Task: estimate the HSE06 result for orthorhombic YMnO₃.
Answer: HSE06-calculated average altermagnetic (AM) splitting of opposite-spin bands 0.014 eV